{"formula": "film of MgCu2-type YNi2(100) on hexagonal AlN(10-10)", "xc": "r2SCAN+rVV10 with HSE06 band edges", "remark": "this method failed a lab check: a barrier's change between two metals on one substrate", "Schottky barrier Φ_n [eV]": 2.40, "Schottky barrier Φ_p [eV]": 3.25}